Formula  Symmetry  Functional  Result
AlPd2Zn  P4/mmm  PBEsol  cell volume 55.54 Å³; number of atoms in the cell 4; volume per atom 13.88 Å³
chalcostibite copper antimony disulfide  Pnma  r2SCAN  cell volume (16 atoms) 335.9 Å³; volume per atom 20.99 Å³
C7F5N  Pc  PET-MAD-S 1.6+D3(BJ) (machine-learned potential)  unit cell volume (26 atoms) 338.2 Å³
Al2GaInN3P  Pm  LDA  volume of the conventional unit cell (Z = 1) 108.7 Å³; volume per atom 13.59 Å³
Cs3KAuCl3  P4/mmm  MACE-MPA-0 (machine-learned potential)  conventional cell volume (8 atoms) 339.2 Å³
Ge2SbTe2  R3m  vdW-DF3-opt2  volume of the unit cell (hexagonal axes) 843.9 Å³; number of formula units Z 6; volume per atom 28.13 Å³
Al5NiSc  P4/mmm  r2SCAN  volume of the unit cell (Z = 1) 112.4 Å³
ilmenite-type MnO3V  P-1  r²SCAN+U  conventional cell volume (10 atoms) 106.2 Å³; volume per atom 10.62 Å³